Computed values

MgSb in Pbca; r2SCAN+rVV10; slope of E_g versus pressure -20.3 meV/GPa; computed band gap volume deformation potential 0.92 eV; computed direct-gap volume deformation potential a_V 0.82 eV; bulk modulus −V(∂P/∂V) 45.3 GPa
BaHfGe2O7 in C2; r2SCAN; slope of E_g versus pressure 22.7 meV/GPa; computed band gap volume deformation potential -2.35 eV; bulk modulus −V(∂P/∂V) 104 GPa